Computed values

rVV10 run on CsSmGeSe₄ (P2₁2₁2₁) finished: cell volume V (Z = 4) = 896.8 Å³, volume per atom = 32.03 Å³
r2SCAN run on YSc₂Au₄Zn (R3̄m) finished: conventional cell volume (hexagonal axes, Z = 3) = 471.1 Å³
PET-OMat-S (machine-learned potential) run on YFeSi2 (C2/m) finished: unit cell volume (Z = 2) = 130.9 Å³
HSE06+D3 run on Ga₄SnSb₂Se (I4̄2m) finished: conventional cell volume = 428.2 Å³, number of formula units Z = 2, volume per atom = 26.76 Å³